{"compound": "CsCl-type LaTl", "space_group": "Pm-3m", "method": "r2SCAN", "number of 6p electrons per thallium atom in filled states": 1.9, "EF-referenced center of mass of the occupied Tl 6p partial DOS [eV]": -1.39}
{"compound": "Pd3Hf2", "space_group": "C2/m", "method": "r2SCAN", "number of 5d electrons per hafnium atom in filled states": 2.9, "EF-referenced center of mass of the occupied Hf 5d partial DOS [eV]": -2.63, "number of 4d electrons per palladium atom in filled states": 9.2, "EF-referenced center of mass of the occupied Pd 4d partial DOS [eV]": -3.64}
{"compound": "Sc3Ni2Zn9", "space_group": "Immm", "method": "r2SCAN", "number of 3d electrons per scandium atom in filled states": 2.2, "EF-referenced center of mass of the occupied Sc 3d partial DOS [eV]": -1.78, "number of 3d electrons per nickel atom in filled states": 9.0, "EF-referenced center of mass of the occupied Ni 3d partial DOS [eV]": -1.86, "number of 3d electrons per zinc atom in filled states": 10, "EF-referenced center of mass of the occupied Zn 3d partial DOS [eV]": -7.45}
{"compound": "CuSbAsTe", "space_group": "R-3m", "method": "r2SCAN+rVV10", "number of 5p electrons per tellurium atom in filled states": 4.5, "EF-referenced center of mass of the occupied Te 5p partial DOS [eV]": -3.19}